Computed values

[DFT-r2SCAN] La3Rh8Sn (space group R3m, no. 160): V/N = 18.3 Å³/atom
[PET-MAD-S 1.6 (machine-learned potential)] CsRbTeF6 (space group P3) (remark: without LO-TO splitting): maximum zone-center phonon frequency (no LO-TO splitting) = 527 cm⁻¹
[vdW-DF-cx] Sc2Ga3N5 (space group Imm2, no. 44): harmonic average of the effective mass of holes over crystal directions = 0.741 m_0
[r2SCAN+rVV10] Rb2CuInCl6 (space group Fm-3m): mean Bader atomic volume of rubidium = 27.3 Å³, mean Bader atomic volume of copper = 11.5 Å³, mean Bader atomic volume of indium = 13.8 Å³, mean Bader atomic volume of chlorine = 28.6 Å³
[DFT-r2SCAN] ErRh2B2C (space group I4/mmm, no. 139): mean ε2 over 800–2500 nm (interband only, no Drude term) = 23
[r2SCAN+rVV10] RbNa2PuI6 (space group R3, no. 146): size of the spin moment per plutonium atom with spin-orbit interaction included = 4.76 μB, total spin mag. moment incl. SO coupling = 4.87 μB per formula unit
[DFT-r2SCAN] L10 MnIr (space group P4/mmm), at 300 K: cubic anharmonic force as a percentage of the harmonic force at classical thermal displacements = 13, percentage of the inverse lifetime of heat-carrying phonons due to four-phonon collisions = 6, tunnelling contribution as a percentage of thermal conductivity = 0.00
[PET-OMat-S (machine-learned potential)] La2Ir3RhGe4 (space group P-4m2, no. 115): enthalpy of formation = -0.83 eV atom⁻¹
[DFT-r2SCAN] La5Pd2In (space group I4/mcm, no. 140): mean Bader atomic volume of lanthanum = 27.5 Å³, mean Bader atomic volume of palladium = 30.2 Å³, mean Bader atomic volume of indium = 41.7 Å³
[DFT-r2SCAN] titanium (Ti) (space group Fmmm, no. 69): minimum Ti–Ti interatomic distance = 2.75 Å
[DFT-r2SCAN] Sc6Cu2Au (space group Immm, no. 71): enthalpy of formation = -0.32 eV atom⁻¹
[DFT-r2SCAN] Pt2Al (space group Pnma, no. 62): Pt 5d PDOS at EF (states/eV/Pt atom) = 0.33, Al 3p PDOS at EF (states/eV/Al atom) = 0.23
[DFT-r2SCAN] RbAu2In3 (space group P-3m1, no. 164): enthalpy of formation = -0.28 eV atom⁻¹
[TASK] 1T-Gd2CCl2 (space group P-3m1): net magnetic moment μ = 2.80 μ_B/atom
[r2SCAN+rVV10] Te2S5 (space group P2/c, no. 13): V/N = 28.3 Å³/atom
[DFT-r2SCAN] V3Fe2Pt3 (space group Immm, no. 71): Re εr at 633 nm wavelength = 6.5, absorptive part ε2 of the complex permittivity for 633 nm light = 29
[DFT-r2SCAN] Zr2TiSe4 (space group C2/m): ωp = 2.46 eV, rms Fermi velocity ⟨v_F²⟩^(1/2) = 3.74 ×10⁵ m/s, ρ0λ product = 31.5 ×10⁻¹⁶ Ω m², minimum plasma frequency = 1.78 eV, largest principal plasma frequency = 2.76 eV, ρ0λ along the best axis = 24.9 ×10⁻¹⁶ Ω m²
[DFT-r2SCAN] Y7Ni2Se2 (space group Imm2, no. 44): Weiss constant θ = 45 K
[DFT-r2SCAN] MgNiZn4 (space group Pmma): Re εr at 633 nm wavelength = -3.9, absorptive part ε2 of the complex permittivity for 633 nm light = 24
[r2SCAN+rVV10] Al (100) on a t-HfO2 (001) substrate: minimum interfacial distance = 1.82 Å, dipole potential step across the interface = 0.241 eV
[PET-OMat-S (machine-learned potential)] Ta2Nb2Ir5 (space group Immm): incompressibility = 259 GPa
[r2SCAN+rVV10] Sn (110) on a TaGe2 (0001) substrate: interfacial work of separation = 1.83 J/m2, minimum interfacial distance = 2.66 Å, Φ(film) − Φ(substrate) = -0.131 eV
[DFT-r2SCAN] Hf4AuC2As (space group P-6m2, no. 187): resistivity × MFP, worst axis = 127 ×10⁻¹⁶ Ω m²
[r2SCAN+rVV10] cubic TaN (100) on a Te (10-10) substrate: minimum interfacial distance = 2.84 Å, dipole potential step across the interface = -1.65 eV
[HSE06 with spin–orbit coupling] Sb2AsSe2 (space group C2/m, no. 12): Seebeck coefficient at zero doping and 300 K with 1/τ(E) ∝ DOS(E) = -137 μV/K, Seebeck coefficient at zero doping and 600 K with 1/τ(E) ∝ DOS(E) = -65 μV/K, Seebeck coefficient at zero doping and 900 K with 1/τ(E) ∝ DOS(E) = -53 μV/K
[DFT-r2SCAN] La3ONS2 (space group C2/m, no. 12), temp. 600 K: median mean free path Λ of thermal energy carriers = 22 nm, median phonon group velocity (heat-carrying modes) = 2.4 km s⁻¹, median relaxation time of heat-carrying phonons = 8.4 ps
[r2SCAN+U] Sr2TaVO6 (space group I4/m, no. 87) (remark: without LO-TO splitting): maximum zone-center phonon frequency (no LO-TO splitting) = 839 cm⁻¹
[r2SCAN+rVV10] Hg2O(NO3) (space group P2_1/c, no. 14): elastic constant C44 = 11.1 GPa, elastic constant C55 = 19.6 GPa, elastic constant C66 = 7.5 GPa, elastic constant C15 = -16.7 GPa, elastic constant C25 = -12.5 GPa, elastic constant C35 = -12.8 GPa
[DFT-r2SCAN] Zr3NiPt2In2Sb (space group Imm2, no. 44): incompressibility = 133 GPa
[r2SCAN+U] Co2MnV3(PO4)6 (space group P1, no. 1): energy above the ground-state hull = 28 meV/atom, D_calc = 3.47 g/cm^3
[diffusion Monte Carlo on cohesion (with LDA's fixed nodes)] strontium hypophosphite (Sr(H2PO2)2) (space group C2/c, no. 15): diffusion Monte Carlo cohesive energy = 4.32 eV atom⁻¹
[DFT-r2SCAN] Hf8Pd3Cu (space group P4/mmm, no. 123): minimum Hf–Cu interatomic distance = 2.85 Å, minimum Hf–Pd interatomic distance = 2.87 Å